With r2SCAN meta-GGA, we obtain for rhombohedral dititanium nitride (R-3m) a mean Ti Bader volume of 12.9 Å^3 and a mean N Bader volume of 11.6 Å^3.

With r2SCAN meta-GGA, we obtain for B1 zirconium mononitride a mean Zr Bader volume of 11.5 Å^3 and a mean N Bader volume of 12.6 Å^3.

With r2SCAN meta-GGA, we obtain for SrNiP2 (Cmcm) a mean Sr Bader volume of 16.8 Å^3, a mean Ni Bader volume of 12.5 Å^3 and a mean P Bader volume of 20.4 Å^3.

Calculations on monoclinic PbSiH2F8 (C2/m) with r2SCAN+rVV10 yield a mean Pb Bader volume of 22.0 Å^3, a mean Si Bader volume of 2.3 Å^3, a mean H Bader volume of 0.8 Å^3 and a mean F Bader volume of 13.9 Å^3.

With r2SCAN+rVV10, we obtain for monoclinic Ra6TeS5 (C2/m) a mean Ra Bader volume of 32.9 Å^3, a mean Te Bader volume of 52.9 Å^3 and a mean S Bader volume of 39.8 Å^3.

Calculations on tetragonal Ba8AgAs5 (I-4) with r2SCAN+rVV10 yield a mean Ba Bader volume of 29.4 Å^3, a mean Ag Bader volume of 40.8 Å^3 and a mean As Bader volume of 43.5 Å^3.

With r2SCAN meta-GGA, we obtain for hexagonal Sc3Zr3IrTe2 (P-62m) a mean Sc Bader volume of 11.9 Å^3, a mean Zr Bader volume of 20.4 Å^3, a mean Ir Bader volume of 31.6 Å^3 and a mean Te Bader volume of 32.5 Å^3.

Calculations on Y2NiPtBi2 (Pm) with r2SCAN meta-GGA yield a mean Y Bader volume of 16.1 Å^3, a mean Ni Bader volume of 18.9 Å^3, a mean Pt Bader volume of 27.5 Å^3 and a mean Bi Bader volume of 32.1 Å^3.

With r2SCAN+rVV10, we obtain for tetragonal Ba8Bi5At (I-4) a mean Ba Bader volume of 31.6 Å^3, a mean Bi Bader volume of 58.8 Å^3 and a mean At Bader volume of 55.5 Å^3.

Calculations on monoclinic Sc6C3Se2 (C2/m) with r2SCAN meta-GGA yield a mean Sc Bader volume of 11.8 Å^3, a mean C Bader volume of 19.9 Å^3 and a mean Se Bader volume of 29.7 Å^3.

With r2SCAN meta-GGA, we obtain for TbRh3B2 (P6/mmm) a mean Tb Bader volume of 15.3 Å^3, a mean Rh Bader volume of 15.8 Å^3 and a mean B Bader volume of 7.9 Å^3.

With r2SCAN meta-GGA, we obtain for monoclinic Na2Mo2O5(SeO3)2 (C2/c) a mean Na Bader volume of 8.8 Å^3, a mean Mo Bader volume of 9.1 Å^3, a mean Se Bader volume of 14.6 Å^3 and a mean O Bader volume of 14.9 Å^3.